## monoclinic Pb2Zr3O8 in No. 12
r2SCAN meta-GGA results
unit cell volume: 416.3 Å³
number of atoms in the cell: 26
volume per atom: 16.01 Å³

## tetragonal KLiSn4Cl10 in No. 97
MACE-MPA-0 (machine-learned potential) results
cell volume V (32 atoms): 927.5 Å³